First-principles data

Within MACE-MPA-0 (machine-learned potential), Cu2TeSe (P-6m2, hexagonal) is found to have a volume of the conventional unit cell of 277.3 Å³, a number of formula units Z of 3 and a volume per atom of 23.11 Å³.
Within r2SCAN+rVV10, ordered Ga0.4Al0.6Sb (Imm2, orthorhombic) is found to have a conventional cell volume of 577.6 Å³ and a number of atoms in the cell of 20.
Nb3CP2 (R32, rhombohedral) was studied in PET-OMat-S (machine-learned potential), where its cell volume (hexagonal axes, 18 atoms) equals 266.6 Å³.
Within r2SCAN+rVV10, CoCr2VAs3 (P2_1/m, monoclinic) is found to have a unit-cell volume of 416.6 Å³ and a number of formula units Z of 4.
Within r2SCAN+rVV10, TlAl4As3S2 (I41md) is found to have a volume of the conventional unit cell (40 atoms) of 943.6 Å³.
Within SevenNet-0 (machine-learned potential), Rh3Te4 (C2/m, monoclinic) is found to have a unit cell volume (Z = 2) of 315.6 Å³.
Within DFT-r2SCAN, ZnTi4N5 (I4/m) is found to have a cell volume (Z = 2) of 191.2 Å³ and a volume per atom of 9.560 Å³.
Within PET-MAD-S 1.6+D3(BJ) (machine-learned potential), TeAsCl (P3m1, trigonal) is found to have a cell volume V (Z = 1) of 80.20 Å³.
Within DFT-r2SCAN, Sr6CSCl6 (P4/mmm) is found to have a unit-cell volume of 410.5 Å³ and a number of formula units Z of 1.
Within r2SCAN+rVV10, ScHfC2N5 (P-1, triclinic) is found to have a volume of the unit cell of 704.7 Å³, a number of atoms in the cell of 54 and a volume per atom of 13.05 Å³.
Al4NPAs2 (R3m) was studied in DFT-r2SCAN, where its volume of the conventional unit cell (hexagonal axes) equals 454.7 Å³ and its number of atoms in the cell equals 24.
Within r2SCAN+SOC, AgZn (I4_1/amd, tetragonal) is found to have a volume of the unit cell of 124.7 Å³ and a number of atoms in the cell of 8.
A7 Sb was studied in DFT-r2SCAN, where its cell volume V (hexagonal axes) equals 188.9 Å³ and its number of atoms in the cell equals 6.
Cs2UO2Br4 (C2/m) was studied in MACE-MPA-0 (machine-learned potential), where its conventional cell volume (Z = 2) equals 650.2 Å³.
Within DFT-r2SCAN, body-centered cubic Nb is found to have a volume of the unit cell (2 atoms) of 36.09 Å³ and a volume per atom of 18.04 Å³.
MnVF6 (R-3, rhombohedral) was studied in PET-OMat-S (machine-learned potential) (remark: not the ground state), where its conventional cell volume (hexagonal axes) equals 358.0 Å³ and its number of atoms in the cell equals 24.
In5Si2 (C2/m, monoclinic) was studied in DFT-r2SCAN, where its cell volume V (Z = 12) equals 2127 Å³.
Within MACE-MPA-0 (machine-learned potential), B5N2P2As (Imm2, orthorhombic) (remark: doubtful: it relaxed to a cell whose proportions differ from the given one's by over 8%) is found to have a volume of the unit cell of 190.2 Å³ and a number of atoms in the cell of 20.
FeAlAu2O4 (R-3m, rhombohedral) was studied in HISS, where its cell volume (hexagonal axes, Z = 3) equals 279.7 Å³.
Within DFT-r2SCAN, ZnTiZr4 (P4/mmm, tetragonal) is found to have a cell volume (6 atoms) of 124.4 Å³ and a volume per atom of 20.73 Å³.
Within r2SCAN+U, rock-salt MnO (Fm-3m) is found to have a cell volume V (Z = 4) of 87.68 Å³ and a volume per atom of 10.96 Å³.
Within DFT-HSE06, rocksalt SrSe (Fm-3m, cubic) is found to have a conventional cell volume of 246.7 Å³ and a number of formula units Z of 4.
Within DFT-PBE, W2Fe2O9 (I4/m, tetragonal) is found to have a volume of the unit cell (26 atoms) of 590.5 Å³.
Within DFT (LDA), Nb2TaCN2 (Immm, orthorhombic) is found to have a unit cell volume (Z = 2) of 126.4 Å³ and a volume per atom of 10.54 Å³.
V2TlK3O8 (P-3m1, trigonal) was studied in DFT-r2SCAN, where its conventional cell volume equals 223.3 Å³ and its number of formula units Z equals 1.
Within r2SCANh, Th2SbON (I-4m2, tetragonal) is found to have a volume of the conventional unit cell of 211.2 Å³ and a number of atoms in the cell of 10.
PdAuSn8 (C222) was studied in DFT-PBEsol, where its cell volume equals 484.1 Å³ and its number of formula units Z equals 2.
Within SevenNet-0 (machine-learned potential), CuAgF6 (R-3, rhombohedral) is found to have a cell volume (hexagonal axes, Z = 3) of 354.3 Å³ and a volume per atom of 14.76 Å³.
Al5CoIr4 (P4/mmm, tetragonal) was studied in DFT-PBEsol, where its unit cell volume equals 129.5 Å³, its number of atoms in the cell equals 10 and its volume per atom equals 12.95 Å³.
Within PET-OMAD-S (machine-learned potential), Bi2AlSr (P4/mmm, tetragonal) is found to have a unit-cell volume (4 atoms) of 113.0 Å³.
ordered Sn0.5Si0.5Ge2N4 (Pm, monoclinic) was studied in DFT-PBEsol, where its cell volume equals 176.1 Å³, its number of atoms in the cell equals 14 and its volume per atom equals 12.58 Å³.
Re2Sr3O9 (R-3m, rhombohedral) was studied in DFT-r2SCAN, where its unit cell volume (hexagonal axes, Z = 3) equals 530.0 Å³ and its volume per atom equals 12.62 Å³.